First-principles data

We ran r2SCAN meta-GGA on Mn5Ir in Cmmm and found that its net spin moment (with spin-orbit coupling) is 3.02 μB per formula unit.